DFT results

Pd₅SiTi (space group #123) by r2SCAN+D3(BJ)-ATM → cell volume V 103.7 Å³, number of formula units Z 1
FePt2Pd (space group P4/mmm) by PET-OMat-S (machine-learned potential) → cell volume V (4 atoms) 59.20 Å³
AsGa₅PSb₃ (space group #160) by PET-OMat-S (machine-learned potential) → unit-cell volume (hexagonal axes, 30 atoms) 807.1 Å³, volume per atom 26.90 Å³
CuAl2-type iron digermanide by revPBE+D3 → unit cell volume (Z = 4) 164.2 Å³, volume per atom 13.68 Å³
CdHgO2 (space group I-42d) by r²SCAN → unit cell volume 275.7 Å³, number of atoms in the cell 16
MoNb₃W₄ (space group #35) by vdW-DF → conventional cell volume 276.0 Å³, number of atoms in the cell 16
AlCuInLiTe₄ (space group #82) by BEEF-vdW → cell volume 500.5 Å³, number of atoms in the cell 16
C₃H₅P₃O₈ (space group #36) by SevenNet-l3i5+D3(BJ) (machine-learned potential) → cell volume V (Z = 4) 767.1 Å³, volume per atom 10.09 Å³
Al₃Mo₃Nb₂TaTi₃ (space group #35) by PBEsol → unit-cell volume (Z = 2) 385.0 Å³
BeCdS₂SeZn (space group #4) by PBEsol → cell volume V 236.9 Å³, number of atoms in the cell 12
BN (space group F-43m) by GFN1-xTB (tight binding) → cell volume (Z = 4) 47.12 Å³
SeTe (space group #225) by r²SCAN → unit cell volume 217.1 Å³, number of formula units Z 4
LiNbO3-type zinc metatitanate by PBEsol → conventional cell volume (hexagonal axes, Z = 6) 305.5 Å³
rubidium lead trichloride (space group #167) by r²SCAN → unit cell volume (hexagonal axes, Z = 6) 1029 Å³, volume per atom 34.28 Å³
diantimony tetroxide (space group #141) by r²SCAN → conventional cell volume (12 atoms) 183.8 Å³, volume per atom 15.32 Å³
Na2AuCoO4 (space group Cm) by HSE06 → cell volume V (Z = 2) 229.5 Å³, volume per atom 14.34 Å³